[HSE06+SOC] Cd0.625Mg0.375Te/CdSe0.25Te0.75 on CdTe(001): CBO (CdSe0.25Te0.75 − Cd0.625Mg0.375Te) = -0.578 eV, VBO (Cd0.625Mg0.375Te − CdSe0.25Te0.75) = -0.167 eV, calculated Eg(Cd0.625Mg0.375Te) = 1.831 eV, calculated Eg(CdSe0.25Te0.75) = 1.086 eV